First-principles data

| compound | space group | theory | average volume per atom [Å^3/atom] |
|---|---|---|---|
| tetragonal ZnInAlSe4 | I-4 | r2SCAN+rVV10 | 25.2 |